First-principles data

[r2SCAN+rVV10] orthorhombic MnZrSi [Pnma]: energy of formation = -0.8 eV per atom